DFT results

crystal  space group  functional  long-wavelength index of refraction  electronic contribution to the dielectric constant  refractive index n (λ = 589 nm)  static electronic birefringence  589 nm birefringence  direct absorption edge (α = 1 μm⁻¹) [eV]
AgClF2  #2  r2SCAN+rVV10 shifted to the HSE06 gap  1.93  3.73  2.51  0.772  1.379  2.04